Computed values

NiAg7 (Fm-3m) | PET-OMat-S (machine-learned potential) | min. optical phonon freq. at Γ (imag. as negative): 50.06 cm⁻¹
La5V2O12 (C2) | r2SCAN+DMFT at 600 K | percentage of magnetic-ion-derived states at the poorer edge of the DMFT gap Eg, reported as 0 if Eg is zero or set by a wide band: 27 %